Computed values

r2SCAN shifted to the HSE06 gap predicts that tetragonal AlMnSi (space group I4mm) has a theoretical blueshift of the absorption onset from the bandgap of 0.35 eV, a direct absorption edge (α = 10 μm⁻¹) of 2.94 eV, a direct absorption coefficient at 589 nm of 0.00 per μm and a photovoltaic efficiency limit of a 0.5 μm film from direct optical transitions of 11.9 %.
r2SCAN shifted to the HSE06 gap predicts that orthorhombic TiCu₂BaS₄ (space group I222) has a theoretical blueshift of the absorption onset from the bandgap of 0.02 eV, a direct absorption edge (α = 10 μm⁻¹) of 2.49 eV, a direct absorption coefficient at 589 nm of 4.4 per μm and a photovoltaic efficiency limit of a 0.5 μm film from direct optical transitions of 27.3 %.
r2SCAN shifted to the HSE06 gap gives orthorhombic CuNd₂RbS₄ (space group Cmcm) (remark: 4f levels left out) a theoretical blueshift of the absorption onset from the bandgap of 1.19 eV, a direct absorption edge (α = 10 μm⁻¹) of 3.42 eV, a direct absorption coefficient at 589 nm of 0.70 per μm and a photovoltaic efficiency limit of a 0.5 μm film from direct optical transitions of 11.7 %.
r2SCAN+U shifted to the HSE06 gap gives trigonal W₂CrO₆ (space group P3) a theoretical blueshift of the absorption onset from the bandgap of 0.07 eV, a direct absorption edge (α = 10 μm⁻¹) of 1.47 eV, a direct absorption coefficient at 589 nm of 17 per μm and a photovoltaic efficiency limit of a 0.5 μm film from direct optical transitions of 16.6 %.
r2SCAN shifted to the HSE06 gap gives trigonal YLi₂NaSb₂ (space group P3̄m1) a theoretical blueshift of the absorption onset from the bandgap of 0.99 eV, a direct absorption edge (α = 10 μm⁻¹) of 1.69 eV, a direct absorption coefficient at 589 nm of 25 per μm and a photovoltaic efficiency limit of a 0.5 μm film from direct optical transitions of 3.4 %.
r2SCAN shifted to the HSE06 gap predicts that trigonal GaRaAtO₆ (space group P312) has a theoretical blueshift of the absorption onset from the bandgap of 0.54 eV, a direct absorption edge (α = 10 μm⁻¹) of 3.46 eV, a direct absorption coefficient at 589 nm of 0.00 per μm and a photovoltaic efficiency limit of a 0.5 μm film from direct optical transitions of 3.9 %.
r2SCAN shifted to the HSE06 gap gives trigonal ThLi₂As₂ (space group P3̄m1) a theoretical blueshift of the absorption onset from the bandgap of 0.36 eV, a direct absorption edge (α = 10 μm⁻¹) of 1.99 eV, a direct absorption coefficient at 589 nm of 18 per μm and a photovoltaic efficiency limit of a 0.5 μm film from direct optical transitions of 19.7 %.
r2SCAN shifted to the HSE06 gap gives monoclinic Ba₅Bi₂O₁₁ (space group C2) a theoretical blueshift of the absorption onset from the bandgap of 0.47 eV, a direct absorption edge (α = 10 μm⁻¹) of 4.40 eV, a direct absorption coefficient at 589 nm of 0.00 per μm and a photovoltaic efficiency limit of a 0.5 μm film from direct optical transitions of 3.3 %.
r2SCAN+U shifted to the HSE06 gap predicts that tetragonal GaGeMoO₆ (space group P4₂nm) has a theoretical blueshift of the absorption onset from the bandgap of 0.74 eV, a direct absorption edge (α = 10 μm⁻¹) of 3.36 eV, a direct absorption coefficient at 589 nm of 0.00 per μm and a photovoltaic efficiency limit of a 0.5 μm film from direct optical transitions of 5.8 %.
r2SCAN shifted to the HSE06 gap+SOC gives monoclinic BiAcK₂Te₄ (space group P2/m) a theoretical blueshift of the absorption onset from the bandgap of 0.30 eV, a direct absorption edge (α = 10 μm⁻¹) of 1.94 eV, a direct absorption coefficient at 589 nm of 20 per μm and a photovoltaic efficiency limit of a 0.5 μm film from direct optical transitions of 23.8 %.
r2SCAN+rVV10 shifted to the HSE06 gap gives triclinic C₁₁H₁₁F₅O₃S (space group P1̄) a theoretical blueshift of the absorption onset from the bandgap of 0.09 eV, a direct absorption edge (α = 10 μm⁻¹) of 3.40 eV, a direct absorption coefficient at 589 nm of 0.00 per μm and a photovoltaic efficiency limit of a 0.5 μm film from direct optical transitions of 1.9 %.
r2SCAN+rVV10 shifted to the HSE06 gap gives Sr2CaSb2 (space group P-3m1) a theoretical blueshift of the absorption onset from the bandgap of 0.59 eV, a direct absorption edge (α = 10 μm⁻¹) of 1.88 eV, a direct absorption coefficient at 589 nm of 20 per μm and a photovoltaic efficiency limit of a 0.5 μm film from direct optical transitions of 17.3 %.
r2SCAN+rVV10 shifted to the HSE06 gap predicts that PbNpBr6 (space group R-3) has a theoretical blueshift of the absorption onset from the bandgap of 0.17 eV, a direct absorption edge (α = 10 μm⁻¹) of 3.54 eV, a direct absorption coefficient at 589 nm of 0.00 per μm and a photovoltaic efficiency limit of a 0.5 μm film from direct optical transitions of 7.9 %.
r2SCAN+rVV10 shifted to the HSE06 gap gives monoclinic SnLiKAs₂ (space group C2/m) a theoretical blueshift of the absorption onset from the bandgap of 0.08 eV, a direct absorption edge (α = 10 μm⁻¹) of 2.37 eV, a direct absorption coefficient at 589 nm of 6.5 per μm and a photovoltaic efficiency limit of a 0.5 μm film from direct optical transitions of 17.7 %.
r2SCAN shifted to the HSE06 gap gives orthorhombic Zr₂Y₂S₇ (space group Imm2) a theoretical blueshift of the absorption onset from the bandgap of 0.48 eV, a direct absorption edge (α = 10 μm⁻¹) of 2.65 eV, a direct absorption coefficient at 589 nm of 4.9 per μm and a photovoltaic efficiency limit of a 0.5 μm film from direct optical transitions of 13.8 %.
r2SCAN+rVV10 shifted to the HSE06 gap gives trigonal GeAsTe₃ (space group P3̄1m) a theoretical blueshift of the absorption onset from the bandgap of 0.41 eV, a direct absorption edge (α = 10 μm⁻¹) of 1.41 eV, a direct absorption coefficient at 589 nm of 49 per μm and a photovoltaic efficiency limit of a 0.5 μm film from direct optical transitions of 16.8 %.
r2SCAN shifted to the HSE06 gap gives rhombohedral NpSc₃Na₄S₈ (space group R3̄m) a theoretical blueshift of the absorption onset from the bandgap of 0.02 eV, a direct absorption edge (α = 10 μm⁻¹) of 2.15 eV, a direct absorption coefficient at 589 nm of 7.9 per μm and a photovoltaic efficiency limit of a 0.5 μm film from direct optical transitions of 31.7 %.
r2SCAN+rVV10 shifted to the HSE06 gap gives CsAu2SbSe4 (space group I222) a theoretical blueshift of the absorption onset from the bandgap of 0.51 eV, a direct absorption edge (α = 10 μm⁻¹) of 2.38 eV, a direct absorption coefficient at 589 nm of 0.90 per μm and a photovoltaic efficiency limit of a 0.5 μm film from direct optical transitions of 16.8 %.
r2SCAN shifted to the HSE06 gap gives CuGaSiSe4 (space group I-4) a theoretical blueshift of the absorption onset from the bandgap of 0.03 eV, a direct absorption edge (α = 10 μm⁻¹) of 3.13 eV, a direct absorption coefficient at 589 nm of 0.00 per μm and a photovoltaic efficiency limit of a 0.5 μm film from direct optical transitions of 9.0 %.
r2SCAN+rVV10 shifted to the HSE06 gap gives monoclinic NbSnI₆ (space group C2/m) a theoretical blueshift of the absorption onset from the bandgap of 0.13 eV, a direct absorption edge (α = 10 μm⁻¹) of 1.40 eV, a direct absorption coefficient at 589 nm of 12 per μm and a photovoltaic efficiency limit of a 0.5 μm film from direct optical transitions of 25.9 %.
r2SCAN+U shifted to the HSE06 gap predicts that SrFeIrO5 (space group P-1) has a theoretical blueshift of the absorption onset from the bandgap of 0.09 eV, a direct absorption edge (α = 10 μm⁻¹) of 1.81 eV, a direct absorption coefficient at 589 nm of 24 per μm and a photovoltaic efficiency limit of a 0.5 μm film from direct optical transitions of 29.6 %.
r2SCAN shifted to the HSE06 gap gives hexagonal Ga₂CaP₂ (space group P6₃/mmc) a theoretical blueshift of the absorption onset from the bandgap of 1.06 eV, a direct absorption edge (α = 10 μm⁻¹) of 2.69 eV, a direct absorption coefficient at 589 nm of 2.4 per μm and a photovoltaic efficiency limit of a 0.5 μm film from direct optical transitions of 8.5 %.
r2SCAN+rVV10 shifted to the HSE06 gap predicts that monoclinic EuNa₄Si₂Se₆ (space group C2) has a theoretical blueshift of the absorption onset from the bandgap of 0.07 eV, a direct absorption edge (α = 10 μm⁻¹) of 5.53 eV, a direct absorption coefficient at 589 nm of 0.00 per μm and a photovoltaic efficiency limit of a 0.5 μm film from direct optical transitions of 9.0 %.
r2SCAN+rVV10 shifted to the HSE06 gap gives rhombohedral SrBaAsI (space group R3m) a theoretical blueshift of the absorption onset from the bandgap of 0.07 eV, a direct absorption edge (α = 10 μm⁻¹) of 2.59 eV, a direct absorption coefficient at 589 nm of 2.3 per μm and a photovoltaic efficiency limit of a 0.5 μm film from direct optical transitions of 20.7 %.
r2SCAN+rVV10 shifted to the HSE06 gap predicts that rhombohedral NpY₃Cs₄Se₈ (space group R3̄m) has a theoretical blueshift of the absorption onset from the bandgap of 0.15 eV, a direct absorption edge (α = 10 μm⁻¹) of 3.83 eV, a direct absorption coefficient at 589 nm of 2.1 per μm and a photovoltaic efficiency limit of a 0.5 μm film from direct optical transitions of 22.3 %.
r2SCAN shifted to the HSE06 gap predicts that trigonal CrCuS₂ (space group P3m1) has a theoretical blueshift of the absorption onset from the bandgap of 0.48 eV, a direct absorption edge (α = 10 μm⁻¹) of 2.06 eV, a direct absorption coefficient at 589 nm of 16 per μm and a photovoltaic efficiency limit of a 0.5 μm film from direct optical transitions of 17.0 %.
r2SCAN+rVV10 shifted to the HSE06 gap predicts that SrSn5Te6 (space group C2/m) has a theoretical blueshift of the absorption onset from the bandgap of 0.25 eV, a direct absorption edge (α = 10 μm⁻¹) of 1.10 eV, a direct absorption coefficient at 589 nm of 97 per μm and a photovoltaic efficiency limit of a 0.5 μm film from direct optical transitions of 19.1 %.
r2SCAN shifted to the HSE06 gap predicts that SrCaSi (space group Pnma) has a theoretical blueshift of the absorption onset from the bandgap of 0.04 eV, a direct absorption edge (α = 10 μm⁻¹) of 1.70 eV, a direct absorption coefficient at 589 nm of 50 per μm and a photovoltaic efficiency limit of a 0.5 μm film from direct optical transitions of 26.5 %.
r2SCAN+rVV10 shifted to the HSE06 gap gives rhombohedral Cr₂Tl₃O₈ (space group R3̄m) a theoretical blueshift of the absorption onset from the bandgap of 0.15 eV, a direct absorption edge (α = 10 μm⁻¹) of 0.91 eV, a direct absorption coefficient at 589 nm of 2.5 per μm and a photovoltaic efficiency limit of a 0.5 μm film from direct optical transitions of 17.0 %.
r2SCAN shifted to the HSE06 gap predicts that monoclinic Pd₃CuF₉ (space group Cc) has a theoretical blueshift of the absorption onset from the bandgap of 0.02 eV, a direct absorption edge (α = 10 μm⁻¹) of 2.52 eV, a direct absorption coefficient at 589 nm of 0.00 per μm and a photovoltaic efficiency limit of a 0.5 μm film from direct optical transitions of 12.0 %.
r2SCAN shifted to the HSE06 gap predicts that orthorhombic OsURbO₆ (space group Imma) has a theoretical blueshift of the absorption onset from the bandgap of 0.28 eV, a direct absorption edge (α = 10 μm⁻¹) of 2.08 eV and a photovoltaic efficiency limit of a 0.5 μm film from direct optical transitions of 22.2 %.
r2SCAN+U shifted to the HSE06 gap gives triclinic W₂TiAlO₈ (space group P1̄) a theoretical blueshift of the absorption onset from the bandgap of 0.26 eV, a direct absorption edge (α = 10 μm⁻¹) of 1.86 eV, a direct absorption coefficient at 589 nm of 16 per μm and a photovoltaic efficiency limit of a 0.5 μm film from direct optical transitions of 25.0 %.